Calculations on In3GaAs3Sb (R3m) with r²SCAN yield a volume of the conventional unit cell (hexagonal axes) of 686.4 Å³ and a number of atoms in the cell of 24. Calculations on TaW3 (Immm) with OFR2 yield a volume of the conventional unit cell of 129.3 Å³ and a number of atoms in the cell of 8. Calculations on CsZn4BiAs2 (P4/mmm) with PET-OMAD-S (machine-learned potential) yield a volume of the conventional unit cell of 194.8 Å³, a number of formula units Z of 1 and a volume per atom of 24.35 Å³. Calculations on monoclinic Cu3Pd8 (C2/m) with GGA-PBEsol yield a volume of the conventional unit cell (22 atoms) of 303.1 Å³. With HSE, we obtain for tetragonal Ir3Nb2Mg (P4/mmm) a volume of the conventional unit cell (6 atoms) of 92.70 Å³. With r²SCAN, we obtain for orthorhombic ZrSeTe (I2_12_12_1) a volume of the conventional unit cell (12 atoms) of 456.7 Å³. With MACE-MPA-0 (machine-learned potential), we obtain for monoclinic tantala (C2/m) a volume of the conventional unit cell (14 atoms) of 263.7 Å³. Calculations on cubic LuTlFr2F6 (Fm-3m) with r²SCAN yield a volume of the conventional unit cell (40 atoms) of 892.4 Å³. Calculations on orthorhombic ordered ZnS0.6Se0.2Te0.2 (Imm2) with Stillinger-Weber (force field) yield a volume of the conventional unit cell of 445.1 Å³ and a number of atoms in the cell of 20. Calculations on cubic RbTeO3 (Fm-3m) with r²SCAN yield a volume of the conventional unit cell (40 atoms) of 562.0 Å³. Calculations on SiCl4 (I-43m) with DFT-LDA yield a volume of the conventional unit cell (10 atoms) of 292.5 Å³. Calculations on tetragonal InCsTe2 (I-4m2) with r²SCAN yield a volume of the conventional unit cell of 325.8 Å³ and a number of atoms in the cell of 8.